Computed values

Calculations on Al2Ga2N2PAs (Amm2) (Amm2 ordering, 67% unlike pairs) with r2SCAN yield an energy per atom referenced to the Cm atomic arrangement of -3.905 meV atom⁻¹.